TaW2C2N (Amm2)
functional: r2SCAN meta-GGA
unit cell volume (Z = 2): 126.6 Å³